DFT results

At the r²SCAN level, rhombohedral O3SnZn (R-3c, #167) shows a bulk modulus of 192 GPa.
According to r²SCAN, Cu2ZrTeSe2 (C2/m) has a bulk modulus of 55 GPa.